Calculations on negative charge carriers (e⁻) in TlBS2 [R-3m] with r2SCAN with spin–orbit coupling yield a Seebeck coefficient at 300 K (doping 1e+18 per cm³) of -594 μV/K, a Seebeck coefficient at 300 K (doping 1e+19 per cm³) of -396 μV/K, a Seebeck coefficient at 300 K (doping 1e+20 per cm³) of -200 μV/K and a Seebeck coefficient at 300 K (doping 1e+21 per cm³) of -25 μV/K. Calculations on CoMgSiO4 [Pnma] with r2SCAN+U yield an electron mass (along b) of 3.2 m_e. With r2SCAN+U+rVV10 shifted to the HSE06 gap, we obtain for Cr2RbCl6 [P-31m] a refractive index at 589 nm (across c) of 1.79 and a refractive index at 589 nm (along c) of 1.84. Calculations on PtRbO6Cl [P312] (+1% uniaxial strain parallel to [0001]) with r2SCAN0+SOC yield a calculated band gap of 4.4 eV. With r2SCAN with HSE06 band edges, we obtain for the point defect Co_Hg in BeHgS2 [Pna21] (remark: further charges may be stable) an emission width at 300 K (electron capture at charge +1) of 0.28 eV. Calculations on electrons in NaCu2NbS4 [Ama2] with r2SCAN with spin–orbit coupling yield a Seebeck coefficient at 300 K (doping 1e+18 per cm³) of -628 μV/K, a Seebeck coefficient at 300 K (doping 1e+19 per cm³) of -430 μV/K, a Seebeck coefficient at 300 K (doping 1e+20 per cm³) of -237 μV/K and a Seebeck coefficient at 300 K (doping 1e+21 per cm³) of -94 μV/K. With DFT-r2SCAN, we obtain for AuAgScY [P4mm] a plasma frequency of 4.65 eV, a rms Fermi velocity of 5.33 ×10⁵ m/s, a resistivity times mean free path of 12.8 ×10⁻¹⁶ Ω m², a lowest plasma frequency of 3.66 eV, a highest plasma frequency of 5.07 eV and a resistivity times mean free path along best axis of 11.2 ×10⁻¹⁶ Ω m². With r2SCAN+rVV10, we obtain for tetragonal Sm2O2Te(101) grown on tetragonal terbium phosphate (100) a work of separation of 0.762 J/m², a shortest distance across of 2.21 Å and an interface dipole of -1.33 eV. Calculations on La6Ir3Sn [I4/mcm] with DFT-r2SCAN yield a bulk modulus of 61 GPa. With DFT-PBEsol, we obtain for BiGa4Cu2 [I4/mmm] a bulk modulus of 59 GPa. With r2SCAN with independent particles and HSE06's gap, where absorption reaches 1 per μm, we obtain for V2CuAg5O8 [P1] (gap: HSE06, wavelength: 589, thickness: 500) (remark: by direct transitions alone, 0.41 eV above the indirect gap) a photon energy at which absorption reaches 1 per μm of 2.30 eV. With DFT-r2SCAN, we obtain for the neutral point defect Va_Y in InCuY [P-62m] (Y-rich growth conditions) a formation energy of 3.1 eV. Calculations on LaAsO3 [P21/c] with DFT-r2SCAN yield an energy above hull of 0.0 meV/atom, a cohesive energy of 5.73 eV/atom and a density of 5.74 g/cm³. Calculations on Cs4MnFe3O8 [C2] with DFT-HSE06 yield a net magnetic moment of 0.0 μB/atom. Calculations on In3PAs2 [I-4m2] with SevenNet-0+D3(BJ) (machine-learned potential) yield a volume of 27 Å³/atom. With DFT-r2SCAN, we obtain for Fe4Ir2InSi [P-4m2] a unscreened plasma energy of free electrons of 4.34 eV, a lowest plasmon of 19.83 eV, a plasmonic quality −ε1/ε2 at 633 nm of 0.10, a sunlight absorbed by an opaque piece of 41 %, a daylight through a 10 nm film of 24 % and a width of hyperbolic range of 0.00 eV. With PET-OMAD-S (machine-learned potential), we obtain for Zr2VCN2 [Imm2] a lowest optical phonon at the zone centre (negative if imaginary) of 176.5 cm⁻¹. With r2SCAN+rVV10, we obtain for BiAgSrS3 [P21/m] a field gradient Vzz (Bi) of -11.5 ×10²¹ V/m², a field gradient's asymmetry (Bi) of 0.13, a quadrupole coupling size (Bi) of 118 MHz and a highest NQR line (Bi) of 19.6 MHz. Calculations on W3Ga [Pm-3n] with rSCAN yield a formation energy of 0.0 eV/atom. Calculations on the point defect Re_In in GaInO3 II (site fraction 1/8) with DFT-r2SCAN yield a lattice constant a of 3.322 Å, a lattice constant c of 12.07 Å, a mean distance from the doped site to its 6 nearest neighbours of 2.053 Å and a change in volume per atom of 0.298 %. With DFT-r2SCAN, we obtain for Fe4YSi [Cmmm] a states at the Fermi level of 0.50 per eV per atom. Calculations on MgSb2F8 [C2/m] with r2SCAN+rVV10 yield a field gradient Vzz (Mg) of -2.48 ×10²¹ V/m², a field gradient's asymmetry (Mg) of 0.69, a quadrupole coupling size (Mg) of 11.9 MHz, a highest NQR line (Mg) of 3.32 MHz, a field gradient Vzz (Sb) of 25.3 ×10²¹ V/m² and a field gradient's asymmetry (Sb) of 0.78. With SCAN+rVV10, we obtain for ZnPdC4N4 [P42/mcm] (at a pressure of 3 GPa) a hole mass (harmonic mean over directions) of 5.939 m_e. Calculations on negative charge carriers (e⁻) in ScLaBa3S6 [R-3c] with HSE06 with spin–orbit coupling yield a Seebeck coefficient at 600 K (doping 1e+18 per cm³) of -709 μV/K, a Seebeck coefficient at 600 K (doping 1e+19 per cm³) of -510 μV/K, a Seebeck coefficient at 600 K (doping 1e+20 per cm³) of -311 μV/K and a Seebeck coefficient at 600 K (doping 1e+21 per cm³) of -101 μV/K. Calculations on B-V2O5 with r2SCAN+U+rVV10 yield a density of 4.29 g/cm³ and an energy above competing phases of 25 meV/atom. Experiment gives V2O5 (Pmmn) a density of 3.357 g/cm³. With DFT-HSE06, we obtain for InSe3 [P1] a calculated layer band gap of 1.75 eV. Calculations on the point defect C_S (site 2 of 2) in Y6SbP2S3 [P-1] (site fraction 1/9) with rev-vdW-DF2 yield a density of states within about 0.4 eV of the Fermi level of 0.279 states/eV per atom. Calculations on P-3c1 Mg4Ta2O9(0001) on R-3c TeO3(10-11) with r2SCAN+rVV10 yield a work of separation of 1.26 J/m², a shortest distance across of 1.96 Å and an interface dipole of -3.76 eV. With r2SCAN+rVV10, we obtain for Bi3Sn2Ba [Pmmn] a nearest neighbours (Sn–Bi) of 3.03 Å and a nearest neighbours (Ba–Bi) of 3.55 Å. With linear response in PBEsol, we obtain for Nb2Ti2C3Cl2 [P-3m1] an electron-phonon coupling λ of 0.49. Calculations on Cr4InAgSe8 [F-43m] with DFT-r2SCAN yield a bulk over shear modulus of 2.60, a longitudinal sound speed of 4.40 km/s, a transverse sound speed of 2.22 km/s, a mean sound speed of 2.49 km/s, a Debye temperature of 263 K and a minimum lattice thermal conductivity of 0.62 W/(m K). Calculations on In2CaSe4 [Cccm] with r2SCAN and r2SCAN+rVV10 yield an electronic permittivity of 6.75, an ionic permittivity of 6.99, a refractive index of 2.60, a birefringence of 0.409, a reflectance below the gap of 0.197 and an electronic polarisability of 30.0 Å³ per formula unit.